DFT results

Within r2SCAN+U, Cl6KNpV (P-31c) is found to have a sizes of spin moments (with spin-orbit coupling, Np) of 3.58 μB, a sizes of spin moments (with spin-orbit coupling, V) of 2.51 μB and a net spin moment (with spin-orbit coupling) of 6.87 μB per formula unit.

Within r2SCAN, Y3InS6 (Cmc21) is found to have an energy above hull of 13 meV/atom, a cohesive energy of 5.23 eV/atom and a density of 4.03 g/cm³.

FrK2CrO4 (I-42m) was studied in r2SCAN+U, where its electron mass (in the ab plane) equals 2.3 m_e and its electron mass (along c) equals 4.2 m_e.

C15H17CuN5O (P21) was studied in r2SCAN+rVV10, where its energy above hull equals 235 meV/atom, its cohesive energy equals 4.81 eV/atom and its density equals 1.65 g/cm³.

Ba2O6OsPb (P-1) was studied in r2SCAN, where its field gradient Vzz (Ba) equals -5.06 ×10²¹ V/m², its field gradient's asymmetry (Ba) equals 0.93, its quadrupole coupling size (Ba) equals 28.8 MHz, its highest NQR line (Ba) equals 16.4 MHz and its field gradient Vzz (Pb) equals 2.58 ×10²¹ V/m².

Within r2SCAN, AgAu2Zn (Imm2) is found to have a states at the Fermi level of 0.28 per eV per atom.

The N–H complex (N_C–H_i) in 4H-silicon carbide was studied in HSE06, where its transition level above valence band (+2/0) equals 1.18 eV and its transition level below conduction band (+2/0) equals 1.96 eV.

Within r2SCAN, CrNi14Sb (P4/mmm) is found to have a volume of 11.2 Å³ per atom.

Within r2SCAN+rVV10, a ScRh3(100)/AlInAs2(001) [zincblende (100)] stack is found to have a shortest distance across of 2.35 Å and an interface dipole of 1.03 eV.

Within r2SCAN, pyrochlore terbium titanate is found to have a highest phonon frequency of 807 cm-1, a mean phonon frequency of 339 cm-1, a Debye temperature of the mean phonon frequency of 650 K, a widest phonon gap of 88 cm-1, a zero point energy of 63.0 meV/atom and an isochoric specific heat at 298 K of 0.407 J/(g K).

Within HISS, AlIn4PSb4 (I-4m2) is found to have a theoretical band gap of 0.90 eV.

Within HLE17, BeTe4Zn3 (P-43m) is found to have a theoretical band gap of 2.37 eV.

CTaV2 (P4/nmm) was studied in PBEsol, where its density equals 9.97 g/cm³, its energy above competing phases equals 75 meV/atom and its states at Fermi level equals 0.75 per eV per atom.

Within r2SCAN+rVV10, amorphous La59Si41 oxide (remark: a learned potential made the glass) is found to have a density of 5.056 g/cm³, a Young's modulus of 71.890 GPa, a mean coordination of the cations of 5.942, a mean bond length of 2.276 Å and a formation energy of -3.499 eV/atom.

Within r2SCAN, AgMg3Y2 (Pmm2) is found to have a resistivity times mean free path along worst axis of 18.4 ×10⁻¹⁶ Ω m² and a spin polarisation of current of 6 %.

Co2InZr6 (Immm) was studied in r2SCAN, where its plasma frequency equals 1.64 eV, its rms Fermi velocity equals 1.67 ×10⁵ m/s, its resistivity times mean free path equals 33.1 ×10⁻¹⁶ Ω m², its lowest plasma frequency equals 1.56 eV, its highest plasma frequency equals 1.70 eV and its resistivity times mean free path along best axis equals 31.3 ×10⁻¹⁶ Ω m².

EuGeTeO6 (P312) was studied in HSE06, where its theoretical band gap equals 0.43 eV.

Within r2SCAN, Eu3Hf3Sb4 (R-3m) (remark: the magnetic order is undecided) is found to have a largest atomic moment of 6.80 μB, a magnetisation of 0.33 T, a size of the spin polarisation at Fermi level of 17 % and a lead of parallel spins over the best other order of -8 meV per magnetic atom.

Within r2SCAN+D4, from the optical spectrum, Y2Hg9Ge4F24 (P-1) (wavelength: 633, thickness: 10) is found to have a plasma energy of the free electrons of 4.49 eV.

Within r2SCAN, PtRhScSn (I-4m2) (remark: metallic, and in good metals electrons carry most of the heat) is found to have an electronic thermal conductivity by Wiedemann Franz at 300 K of 19 W/(m K), a bulk over shear modulus of 2.57, a longitudinal sound speed of 4.74 km/s, a transverse sound speed of 2.40 km/s, a mean sound speed of 2.69 km/s, a Debye temperature of 312 K and a minimum lattice thermal conductivity of 0.81 W/(m K).

Al2LaPd2 (P4/nmm) was studied in r2SCAN, where its volume equals 19.7 Å³ per atom.

Within r2SCAN with HSE06 band edges, a Sn interstitial in NASICON NaO12P3Sn2 (R-3c) (growth conditions most conducive to defect formation) (remark: further charges may be stable) is found to have a formation energy with Fermi level at valence band top (charge +4) of -4.98 eV, a formation energy with Fermi level at valence band top (charge +3) of -4.28 eV, a formation energy with Fermi level at valence band top (charge 0) of 3.15 eV and a formation energy with Fermi level at valence band top (charge -1) of 7.89 eV.

Within r2SCAN with HSE06 band edges, Bi-site Sn in ferroelectric strontium bismuth niobate is found to have a zero phonon line (hole capture at charge -1) of 2.26 eV, a relaxation energy (hole capture at charge -1) of 1.12 eV, a mean phonon energy (hole capture at charge -1) of 43 meV, a lower bound on the Huang Rhys factor (hole capture at charge -1) of 26.4, a classical barrier to nonradiative capture (hole capture at charge -1) of 0.29 eV and an emission peak if radiative (hole capture at charge -1) of 1.13 eV.

Within optB86b-vdW, β-iron monoboride is found to have an elastic constant C33 of 521 GPa, an elastic constant C44 of 205 GPa and an elastic constant C66 of 198 GPa.

Within r2SCAN, AlB2GaTa4 (P-6m2) is found to have a unscreened plasma energy of free electrons of 3.81 eV, a least unscreened plasma energy over polarisations of 3.36 eV, a lowest plasmon of 20.64 eV, a sunlight absorbed by an opaque piece of 49 %, a daylight through a 10 nm film of 28 % and a width of hyperbolic range of 0.00 eV.

FO4Sc2Tl (C2/m) was studied in mTASK (remark: doubtful), where its hole mass (harmonic mean over directions) equals 1.263 m_e.

Na2Pt4SeS5 (Cm) was studied in HSE06, where its formation energy equals -0.75 eV per atom.

RbMnSbCl6 (P312) was studied in HSE06, where its sizes of the largest moments within atomic spheres (Mn) equals 4.51 μB.

Within HSE06, the F–Y complex (F_O–Y_Ge) in hexagonal germanium dioxide (remark: shallow levels aren't counted) is found to have a lowest stable charge of -2 e.

Within r2SCAN+U, distorted infinite-layer CaFeO2 is found to have a bulk over shear modulus of 2.36, a longitudinal sound speed of 6.54 km/s, a transverse sound speed of 3.40 km/s, a mean sound speed of 3.81 km/s, a Debye temperature of 484 K and a minimum lattice thermal conductivity of 1.4 W/(m K).

C6Ti5V (P-3m1) was studied in HSEsol, where its theoretical band gap equals 0.00 eV.

Cu2GeS4Sr (P3221) was studied in r2SCAN, where its electron effective mass equals 0.66 electron masses.